Simulation summary

- Ba$_4$AlGe$_3$ (No. 25): r2SCAN single-crystal elastic constant C11 63.9 GPa, single-crystal elastic constant C12 17.5 GPa, single-crystal elastic constant C13 12.1 GPa, single-crystal elastic constant C22 62.5 GPa, single-crystal elastic constant C23 22.2 GPa, single-crystal elastic constant C33 46.5 GPa
- La$_7$Y$_2$ (No. 162): r2SCAN single-crystal elastic constant C11 50.9 GPa, single-crystal elastic constant C12 15.8 GPa, single-crystal elastic constant C13 5.9 GPa, single-crystal elastic constant C33 61.8 GPa, single-crystal elastic constant C44 16.5 GPa, single-crystal elastic constant C15 6.6 GPa
- BaV$_{13}$O$_{18}$ (No. 2): r2SCAN+U single-crystal elastic constant C45 -9.2 GPa, single-crystal elastic constant C46 18.5 GPa, single-crystal elastic constant C56 12.4 GPa
- BaBiAs$_2$ (No. 12): r2SCAN+rVV10 single-crystal elastic constant C46 2.8 GPa
- ordered Ba$_{0.2}$Ca$_{0.8}$Au (No. 123): r2SCAN single-crystal elastic constant C11 73.7 GPa, single-crystal elastic constant C12 39.1 GPa, single-crystal elastic constant C13 38.7 GPa, single-crystal elastic constant C33 78.6 GPa, single-crystal elastic constant C44 21.7 GPa, single-crystal elastic constant C66 20.9 GPa
- Sr$_2$Pd$_4$AuSn$_3$ (No. 115): r2SCAN single-crystal elastic constant C11 104 GPa, single-crystal elastic constant C12 58.5 GPa, single-crystal elastic constant C13 84.7 GPa, single-crystal elastic constant C33 108 GPa, single-crystal elastic constant C66 12.5 GPa
- YNi$_6$P$_4$ (No. 187): r2SCAN single-crystal elastic constant C11 271 GPa, single-crystal elastic constant C12 139 GPa, single-crystal elastic constant C13 128 GPa, single-crystal elastic constant C33 299 GPa, single-crystal elastic constant C44 65.9 GPa
- TbAl (No. 57): r2SCAN single-crystal elastic constant C44 46.0 GPa, single-crystal elastic constant C55 35.7 GPa, single-crystal elastic constant C66 55.1 GPa
- Mg3Si4O10(O2) (Cc): r2SCAN+rVV10 and r2SCAN single-crystal elastic constant C11 292 GPa, single-crystal elastic constant C12 108 GPa, single-crystal elastic constant C13 15.0 GPa, single-crystal elastic constant C22 249 GPa, single-crystal elastic constant C23 14.4 GPa, single-crystal elastic constant C33 55.6 GPa
- Sr$_2$ZnSnS$_5$ (No. 36): r2SCAN single-crystal elastic constant C11 113 GPa, single-crystal elastic constant C12 28.9 GPa, single-crystal elastic constant C13 26.7 GPa, single-crystal elastic constant C22 75.9 GPa, single-crystal elastic constant C23 42.9 GPa, single-crystal elastic constant C33 51.5 GPa
- Sm$_5$Ru$_2$ (No. 15): r2SCAN single-crystal elastic constant C46 -1.2 GPa
- BaMnS$_2$ (No. 63): r2SCAN+rVV10 single-crystal elastic constant C44 9.5 GPa, single-crystal elastic constant C55 27.1 GPa, single-crystal elastic constant C66 45.3 GPa
- Mn$_2$Pd$_6$Cu (No. 136): r2SCAN single-crystal elastic constant C11 265 GPa, single-crystal elastic constant C12 82.0 GPa, single-crystal elastic constant C13 138 GPa, single-crystal elastic constant C33 199 GPa, single-crystal elastic constant C44 82.5 GPa, single-crystal elastic constant C66 26.9 GPa
- Sc$_2$Rh$_3$Pt$_3$ (No. 47): r2SCAN single-crystal elastic constant C44 137 GPa, single-crystal elastic constant C55 137 GPa, single-crystal elastic constant C66 137 GPa
- Pd$_2$Cu$_3$Zn$_3$ (No. 47): r2SCAN single-crystal elastic constant C11 193 GPa, single-crystal elastic constant C12 128 GPa, single-crystal elastic constant C13 136 GPa, single-crystal elastic constant C22 191 GPa, single-crystal elastic constant C23 135 GPa, single-crystal elastic constant C33 190 GPa
- Sc$_3$Ni$_2$Ga (No. 123): r2SCAN single-crystal elastic constant C11 161 GPa, single-crystal elastic constant C12 70.1 GPa, single-crystal elastic constant C13 85.1 GPa, single-crystal elastic constant C33 136 GPa, single-crystal elastic constant C44 58.9 GPa, single-crystal elastic constant C66 55.1 GPa
- La2Cu3 (Cmcm): r2SCAN single-crystal elastic constant C44 11.8 GPa, single-crystal elastic constant C55 16.2 GPa, single-crystal elastic constant C66 14.2 GPa
- La$_8$Si$_5$As (No. 82): r2SCAN single-crystal elastic constant C11 99.8 GPa, single-crystal elastic constant C12 32.3 GPa, single-crystal elastic constant C13 30.9 GPa, single-crystal elastic constant C33 98.8 GPa, single-crystal elastic constant C44 25.6 GPa, single-crystal elastic constant C66 26.4 GPa
- Ca2Ga2O5 (Ima2): r2SCAN single-crystal elastic constant C11 214 GPa, single-crystal elastic constant C12 125 GPa, single-crystal elastic constant C13 97.2 GPa, single-crystal elastic constant C22 252 GPa, single-crystal elastic constant C23 75.2 GPa, single-crystal elastic constant C33 246 GPa
- CaRh$_4$Ge$_2$ (No. 136): r2SCAN single-crystal elastic constant C11 203 GPa, single-crystal elastic constant C12 150 GPa, single-crystal elastic constant C13 130 GPa, single-crystal elastic constant C33 271 GPa, single-crystal elastic constant C44 71.9 GPa, single-crystal elastic constant C66 102 GPa
- CdBe$_2$Se$_3$ (No. 43): r2SCAN single-crystal elastic constant C11 120 GPa, single-crystal elastic constant C12 31.6 GPa, single-crystal elastic constant C13 51.6 GPa, single-crystal elastic constant C22 125 GPa, single-crystal elastic constant C23 51.1 GPa, single-crystal elastic constant C33 93.9 GPa
- Y3AgN (Imma, orthorhombic): r2SCAN single-crystal elastic constant C44 46.1 GPa, single-crystal elastic constant C55 41.7 GPa, single-crystal elastic constant C66 53.0 GPa
- LiBF$_4$ (No. 152): r2SCAN single-crystal elastic constant C11 16.7 GPa, single-crystal elastic constant C12 6.1 GPa, single-crystal elastic constant C13 7.2 GPa, single-crystal elastic constant C33 28.2 GPa, single-crystal elastic constant C44 7.3 GPa, single-crystal elastic constant C14 1.4 GPa
- NiRh$_2$Te$_4$ (No. 12): r2SCAN single-crystal elastic constant C46 3.7 GPa
- CdAl$_4$As$_4$S (No. 160): r2SCAN single-crystal elastic constant C11 131 GPa, single-crystal elastic constant C12 45.6 GPa, single-crystal elastic constant C13 38.9 GPa, single-crystal elastic constant C33 145 GPa, single-crystal elastic constant C44 32.1 GPa, single-crystal elastic constant C14 -11.3 GPa
- SmBS$_3$ (No. 33): r2SCAN single-crystal elastic constant C11 84.5 GPa, single-crystal elastic constant C12 55.3 GPa, single-crystal elastic constant C13 48.7 GPa, single-crystal elastic constant C22 67.4 GPa, single-crystal elastic constant C23 44.5 GPa, single-crystal elastic constant C33 101 GPa
- HfNiGa$_2$ (No. 63): r2SCAN single-crystal elastic constant C44 72.6 GPa, single-crystal elastic constant C55 129 GPa, single-crystal elastic constant C66 65.3 GPa
- triclinic CaHPO$_4$ (No. 1): r2SCAN single-crystal elastic constant C45 -1.7 GPa, single-crystal elastic constant C46 2.9 GPa, single-crystal elastic constant C56 -1.1 GPa
- Ca$_5$Cu$_2$ (No. 15): r2SCAN single-crystal elastic constant C11 37.8 GPa, single-crystal elastic constant C12 17.1 GPa, single-crystal elastic constant C13 19.0 GPa, single-crystal elastic constant C22 42.8 GPa, single-crystal elastic constant C23 22.1 GPa, single-crystal elastic constant C33 44.5 GPa
- Sr$_6$MgIn$_5$ (No. 71): r2SCAN single-crystal elastic constant C11 60.6 GPa, single-crystal elastic constant C12 24.6 GPa, single-crystal elastic constant C22 39.1 GPa, single-crystal elastic constant C23 24.3 GPa, single-crystal elastic constant C33 60.5 GPa
- Ba$_7$Pd$_2$In$_2$ (No. 65): r2SCAN (remark: elastically unstable) single-crystal elastic constant C44 9.3 GPa, single-crystal elastic constant C55 -9.6 GPa, single-crystal elastic constant C66 9.0 GPa
- V8C3N2 (C2/m): r2SCAN single-crystal elastic constant C46 8.0 GPa